Al2Cu3NiO6 in C2/m by DFT-HSE06 → cell volume V (24 atoms) 247.0 Å³, volume per atom 10.29 Å³
N12Th3W4 in Im-3 by DFT-r2SCAN → conventional cell volume 493.6 Å³, number of atoms in the cell 38
Bi2Hf3NbP2 in P3m1 by DFT-HSE06 → volume of the conventional unit cell (Z = 1) 165.2 Å³
InB2N2P in P3m1 by r²SCAN+D4 → volume of the unit cell (Z = 1) 61.04 Å³